r²SCAN predicts that Nb5VRhNi in Pmm2 has a conventional cell volume (8 atoms) of 128.7 Å³ and a volume per atom of 16.08 Å³.
r²SCAN predicts that hexagonal diamond Sn in P63/mmc has a conventional cell volume of 141.5 Å³ and a number of atoms in the cell of 4.
r2SCAN+rVV10 gives wurtzite zinc telluride a conventional cell volume (4 atoms) of 112.5 Å³ and a volume per atom of 28.13 Å³.
r²SCAN gives Ba3AgBi4O12 in Im-3 a conventional cell volume (Z = 2) of 641.2 Å³ and a volume per atom of 16.03 Å³.
MACE-MPA-0 (machine-learned potential) gives SnPbTe2 in R-3m a conventional cell volume (hexagonal axes) of 409.6 Å³ and a number of atoms in the cell of 12.
r²SCAN gives Sc4Ni3Si in Amm2 a conventional cell volume of 270.2 Å³ and a number of atoms in the cell of 16.
GGA-PBE gives MgInCH in P4/mmm a conventional cell volume (4 atoms) of 51.60 Å³.
GGA-PBEsol gives TiTaSiGe in Pmmm a conventional cell volume of 123.3 Å³ and a number of atoms in the cell of 8.